First-principles data

At the r2SCAN + spin-orbit coupling level, MgNb3Fe8 (space group R3m) shows a spin magnetisation of 1.13 T. At the r2SCAN + spin-orbit coupling level, CoFe6Ni (space group No. 166) shows a spin magnetisation of 2.41 T. According to r2SCAN + spin-orbit coupling, CrNi5 (space group No. 65) has a spin magnetisation of 0.91 T. According to r2SCAN + spin-orbit coupling, Co3Ni2Rh (space group Fddd) has a spin magnetisation of 1.37 T. According to r2SCAN + spin-orbit coupling, La2FeCo (space group R3m) has a spin magnetisation of 0.38 T. At the r2SCAN + spin-orbit coupling level, Hf2MnNi9 (space group No. 123) shows a spin magnetisation of 0.45 T. At the r2SCAN + spin-orbit coupling level, Nb2MnSi3 (space group P63/mmc) shows a spin magnetisation of 0.16 T. According to r2SCAN + spin-orbit coupling, rock-salt HRh has a spin magnetisation of 0.53 T. According to r2SCAN + spin-orbit coupling, Co2FePt6 (space group No. 12) has a spin magnetisation of 0.86 T. According to r2SCAN + spin-orbit coupling, Co2TiV (space group No. 123) has a spin magnetisation of 0.70 T. According to r2SCAN + spin-orbit coupling, CoN4Ti6 (space group No. 63) has a spin magnetisation of 0.06 T. At the r2SCAN + spin-orbit coupling level, Fe6Ga6Mn (space group No. 71) shows a spin magnetisation of 1.11 T. According to r2SCAN + spin-orbit coupling, TiAu4In (space group Pmmm) has a spin magnetisation of 0.09 T. At the r2SCAN + spin-orbit coupling level, CoGeRh4Zn2 (space group No. 123) shows a spin magnetisation of 0.38 T. According to r2SCAN + spin-orbit coupling, FeNi12Zn3 (space group No. 123) has a spin magnetisation of 0.62 T. At the r2SCAN + spin-orbit coupling level, In2CrVO6 (space group R3) shows a spin magnetisation of 0.52 T. At the r2SCAN + spin-orbit coupling level, Cr2F12Mg (space group No. 2) shows a spin magnetisation of 0.13 T.